compound; method; remark; result
Pbca PdSe2(001) on F-43m VFeSb(100); r²SCAN+rVV10 with HSE06 band edges; -; Ev(PdSe2) - Ev(VFeSb) 0.45 eV
tetragonal CuBSe2(101) on a cubic PbTiO3(110) substrate; r²SCAN+rVV10 with HSE06 band edges; -; "Ev(CuBSe2) - Ev(PbTiO3) 2.02 eV; Ec(CuBSe2) - Ec(PbTiO3) 1.65 eV"
tetragonal Cu2HgSiTe4(001) on a cubic Ge(100) substrate; r²SCAN+rVV10 with HSE06 band edges; -; "Ev(Cu2HgSiTe4) - Ev(Ge) -0.68 eV; Ec(Cu2HgSiTe4) - Ec(Ge) -0.65 eV"
cubic InAs(110) on a tetragonal CdZnTe2(112) [zincblende (110)] substrate; r²SCAN+rVV10 with dielectric-dependent hybrid r²SCAN band edges; not checked against measurements; "Ev(InAs) - Ev(CdZnTe2) 0.20 eV; Ec(InAs) - Ec(CdZnTe2) -1.32 eV"
cubic NaCl(100) on a tetragonal BaTe3(100) substrate, lattice match 2; r²SCAN+rVV10 with HSE06 band edges; -; "Ev(NaCl) - Ev(BaTe3) -2.01 eV; Ec(NaCl) - Ec(BaTe3) 3.29 eV"
chalcopyrite-type CuPN2(100) on a hexagonal WSe2(0001) substrate; r²SCAN+rVV10 with HSE06 band edges; -; "Ev(CuPN2) - Ev(WSe2) -1.03 eV; Ec(CuPN2) - Ec(WSe2) 0.843 eV"
orthorhombic LaOS(201) on a tetragonal MgF2(100) substrate; r²SCAN+rVV10 with HSE06 band edges; -; "Ev(LaOS) - Ev(MgF2) 5.29 eV; Ec(LaOS) - Ec(MgF2) -1.83 eV"
cubic CaO(100) on a cubic BaF2(110) substrate, lattice match 2; r²SCAN+rVV10 with HSE06 band edges; -; "Ev(CaO) - Ev(BaF2) 3.68 eV; Ec(CaO) - Ec(BaF2) 0.162 eV"
Pnna BiNbO4(010) on C2/c BiO2(100); r²SCAN+rVV10 with HSE06 band edges; -; "Ev(BiNbO4) - Ev(BiO2) 0.114 eV; Ec(BiNbO4) - Ec(BiO2) 1.95 eV"
Pnnm RuP2(101) on F-43m ZnTe(100); r²SCAN+rVV10 with HSE06 band edges; -; "Ev(RuP2) - Ev(ZnTe) -0.12 eV; Ec(RuP2) - Ec(ZnTe) -1.11 eV"
cubic Ca3SnO(100) on a monoclinic ZnWO4(010) substrate; r²SCAN+rVV10 with HSE06 band edges; -; "Ev(Ca3SnO) - Ev(ZnWO4) 4.64 eV; Ec(Ca3SnO) - Ec(ZnWO4) 0.535 eV"
orthorhombic BaTiO3(100) on a half-Heusler HoNiSb(100) substrate; r²SCAN+rVV10 with HSE06 band edges; 4f levels left out; "Ev(BaTiO3) - Ev(HoNiSb) -3.43 eV; Ec(BaTiO3) - Ec(HoNiSb) -0.33 eV"
cubic AlAs(110) on a cubic CdS(110) substrate; HSE06; -; Ev(AlAs) - Ev(CdS) 0.97 eV
β-K2SO4(100) on a cubic AlAs(110) substrate; r²SCAN+rVV10 with HSE06 band edges; -; "Ev(K2SO4) - Ev(AlAs) -2.78 eV; Ec(K2SO4) - Ec(AlAs) 2.82 eV"
Pnma Ba3GeO(010) on Pnma CaTiO3(010); r²SCAN+rVV10 with HSE06 band edges; -; "Ev(Ba3GeO) - Ev(CaTiO3) 3.67 eV; Ec(Ba3GeO) - Ec(CaTiO3) 0.324 eV"
tetragonal InGaAs2(100) [zincblende (110)] on a hexagonal CaIn2P2(10-10) substrate; r²SCAN+rVV10 with HSE06 band edges; -; "Ev(InGaAs2) - Ev(CaIn2P2) -1.21 eV; Ec(InGaAs2) - Ec(CaIn2P2) -1.79 eV"
cubic SrTiO3(110) on a trigonal BaMg2P2(0001) substrate; r²SCAN+rVV10 with HSE06 band edges; -; "Ev(SrTiO3) - Ev(BaMg2P2) -2.94 eV; Ec(SrTiO3) - Ec(BaMg2P2) -1.36 eV"
rhombohedral RhF3(0001) on a rhombohedral Al2O3(0001) substrate, lattice match 2; r²SCAN+rVV10 with HSE06 band edges; -; "Ev(RhF3) - Ev(Al2O3) -0.250 eV; Ec(RhF3) - Ec(Al2O3) -5.24 eV"
R-3c Ga2O3(10-11) on P42/mnm MnF2(100); r²SCAN+rVV10 with HSE06 band edges; -; "Ev(Ga2O3) - Ev(MnF2) -1.02 eV; Ec(Ga2O3) - Ec(MnF2) -1.20 eV"
tetragonal InGaSb2(100) [zincblende (110)] on a fluorite CaF2(110) substrate; r²SCAN+rVV10 with HSE06 band edges; -; "Ev(InGaSb2) - Ev(CaF2) 6.19 eV; Ec(InGaSb2) - Ec(CaF2) -3.19 eV"
cubic MgSe2(100) on a tetragonal SrTiN2(001) substrate; r²SCAN+rVV10 with HSE06 band edges; -; "Ev(MgSe2) - Ev(SrTiN2) -0.27 eV; Ec(MgSe2) - Ec(SrTiN2) 0.48 eV"
tetragonal GeO2(101) on a hexagonal BeO(10-10) substrate; r²SCAN+rVV10 with HSE06 band edges; -; "Ev(GeO2) - Ev(BeO) 0.609 eV; Ec(GeO2) - Ec(BeO) -5.24 eV"
chalcopyrite AgAlTe2(101) on a chalcopyrite ZnSnSb2(101) substrate, lattice match 2; HSE06; this method missed its lab check; "Ev(AgAlTe2) - Ev(ZnSnSb2) -0.65 eV; Ec(AgAlTe2) - Ec(ZnSnSb2) 0.95 eV"
trirutile Bi2MgO6(110) on a cubic NaCl(110) substrate; r²SCAN+rVV10 with HSE06 band edges; -; "Ev(Bi2MgO6) - Ev(NaCl) 0.123 eV; Ec(Bi2MgO6) - Ec(NaCl) -5.49 eV"
hexagonal InGaO3(11-20) on a tetragonal Pb2ZrTiO6(110) [perovskite (100)] substrate; r²SCAN+rVV10 with HSE06 band edges; -; Ev(InGaO3) - Ev(Pb2ZrTiO6) -1.29 eV
wurtz-stannite Cu2MgSiS4(010) on a tetragonal CdZnTe2(100) [zincblende (110)] substrate; r²SCAN+rVV10 with HSE06 band edges; -; "Ev(Cu2MgSiS4) - Ev(CdZnTe2) -0.68 eV; Ec(Cu2MgSiS4) - Ec(CdZnTe2) 0.90 eV"
cubic CaS(100) on a tetragonal CdSiAs2(110) substrate; r²SCAN+rVV10 with HSE06 band edges; -; "Ev(CaS) - Ev(CdSiAs2) -1.76 eV; Ec(CaS) - Ec(CdSiAs2) 0.186 eV"
α-BiNbO4(010) on a tetragonal Si3Ge(112) [diamond structure (110)] substrate; r²SCAN+rVV10 with HSE06 band edges; -; Ev(BiNbO4) - Ev(Si3Ge) -3.34 eV
tetragonal Sr3SiO5(101) on a c-BN(110) substrate; r²SCAN+rVV10 with HSE06 band edges; -; "Ev(Sr3SiO5) - Ev(BN) 0.00 eV; Ec(Sr3SiO5) - Ec(BN) -0.18 eV"
Pnma GeSe(100) on R-3m SrZrN2(10-14); r²SCAN+rVV10 with HSE06 band edges; -; "Ev(GeSe) - Ev(SrZrN2) 0.14 eV; Ec(GeSe) - Ec(SrZrN2) 0.33 eV"
anti-Ruddlesden-Popper Ca4P2O(001) on a PbFCl-type NdSF(001) substrate; r²SCAN+rVV10 with HSE06 band edges; 4f levels left out; "Ev(Ca4P2O) - Ev(NdSF) 1.95 eV; Ec(Ca4P2O) - Ec(NdSF) 1.93 eV"
orthorhombic BaI2(001) on a cubic Ge(111) substrate; r²SCAN+rVV10 with HSE06 band edges; -; "Ev(BaI2) - Ev(Ge) -2.21 eV; Ec(BaI2) - Ec(Ge) 1.01 eV"